First-principles data

AuGeSc [F4̄3m], element: Au / PBEsol, harmonic, at constant volume / harmonic C_v(298 K) from PBEsol: 70.5 J/(mol K)
Au₂CsI₆Rb [I4̄m2], element: Rb / PBEsol, harmonic, at constant volume / harmonic C_v(298 K) from PBEsol: 246 J/(mol K)
Ag₂La₂Lu₃Pd₂ [I4/mmm], element: La / PBEsol, harmonic, at constant volume / harmonic C_v(298 K) from PBEsol: 221.4 J/(mol K)
AsBeNa [P6₃/mmc], element: Na / PBEsol, harmonic, at constant volume / harmonic C_v(298 K) from PBEsol: 63.6 J/(mol K)
O₆Rb₂SrTe₂ [R3̄] / PBEsol, harmonic, at constant volume / harmonic C_v(298 K) from PBEsol: 232 J/(mol K)
HfSb₂ [I4/mcm], element: Sb / PBEsol, harmonic, at constant volume / harmonic C_v(298 K) from PBEsol: 72.3 J/(mol K)
AsMg₃Rh₄ [Im3̄m], element: As / PBEsol, harmonic, at constant volume / harmonic C_v(298 K) from PBEsol: 181.6 J/(mol K)
BeO₅SrY₂ [I4/mcm] / PBEsol, harmonic, at constant volume / harmonic C_v(298 K) from PBEsol: 172.8 J/(mol K)
AgAsBa [P6₃/mmc], element: Ba / PBEsol, harmonic, at constant volume / harmonic C_v(298 K) from PBEsol: 73.2 J/(mol K)
half-Heusler IrSbZr, element: Sb / PBEsol, harmonic, at constant volume / harmonic C_v(298 K) from PBEsol: 70.8 J/(mol K)
Al₂IrRh [Fm3̄m] / PBEsol, harmonic, at constant volume / harmonic C_v(298 K) from PBEsol: 88.8 J/(mol K)
BiGaO₃ [Cm] / PBEsol, harmonic, at constant volume / harmonic C_v(298 K) from PBEsol: 100.5 J/(mol K)
CdPbS₂ [R3̄m] / PBEsol, harmonic, at constant volume / harmonic C_v(298 K) from PBEsol: 96.0 J/(mol K)
DyPdSn [Pnma] / PBEsol, harmonic, at constant volume / harmonic C_v(298 K) from PBEsol: 72.6 J/(mol K)
Bi₂CsCuS₄ [Cmcm], element: Cu / PBEsol, harmonic, at constant volume / harmonic C_v(298 K) from PBEsol: 190.4 J/(mol K)
AlCu₂GaS₄ [I4̄] / PBEsol, harmonic, at constant volume / harmonic C_v(298 K) from PBEsol: 176.0 J/(mol K)